When Rb2O (P-3m1) is calculated with rev-vdW-DF2, the volume of the unit cell (3 atoms) is 89.73 Å³.

We ran r²SCAN+SOC on orthorhombic B1 Ti1 W1 (Cmcm) and found that its volume of the unit cell (12 atoms) is 147.1 Å³.

We ran DFT (PBE) on rhombohedral calcium zirconium sulfide (R32) and found that its volume of the unit cell (hexagonal axes, 30 atoms) is 722.3 Å³.

When monoclinic Ag2 Cu1 N1 (C2/m) is calculated with r2SCAN meta-GGA, the volume of the unit cell is 218.7 Å³, the number of atoms in the cell is 16 and the volume per atom is 13.67 Å³.

When rhombohedral C8 Na1 (R3m) is calculated with r²SCAN+rVV10, the volume of the unit cell (hexagonal axes, Z = 3) is 294.6 Å³ and the volume per atom is 10.91 Å³.

We ran HSE12s on hexagonal Ir1 Mn1 P1 (P-62m) (remark: doubtful) and found that its volume of the unit cell (Z = 3) is 128.2 Å³.

When tetragonal Br1 Gd4 O4 Tl1 (P4_2/mmc) is calculated with r2SCAN meta-GGA, the volume of the unit cell (Z = 4) is 798.0 Å³ and the volume per atom is 19.95 Å³.

We ran r²SCAN+rVV10 on trigonal germanium dichloride (P-3) and found that its volume of the unit cell is 235.4 Å³ and its number of atoms in the cell is 9.

When tetragonal Cu3 Ni1 Ti8 (P4/mmm) is calculated with r2SCAN meta-GGA, the volume of the unit cell is 180.4 Å³ and the number of atoms in the cell is 12.

We ran r²SCAN+D3(BJ) on monoclinic As2 Ca3 Lu3 P1 S3 (Cm) and found that its volume of the unit cell (24 atoms) is 541.7 Å³ and its volume per atom is 22.57 Å³.

When trigonal palladium metaarsenate (P-31m) is calculated with r²SCAN+rVV10, the volume of the unit cell (Z = 1) is 94.14 Å³.

When cubic Ca1 Cd1 Cu1 La1 (F-43m) is calculated with vdW-DF-C09, the volume of the unit cell (16 atoms) is 390.0 Å³.